First-principles data

r2SCAN+rVV10 gives Cs₂ZrCl₈ (space group C2/m) an electron mass in a direction 15° away from the perpendicular to the b–c plane of 0.48 m_0.

r2SCAN+rVV10 gives SrSnTeSe (space group Pmm2) a c-axis electron effective mass of 0.23 m_0, an electron effective mass along [010] of 0.34 m_0 and an effective mass of electrons along the crystallographic a axis of 0.44 m_0.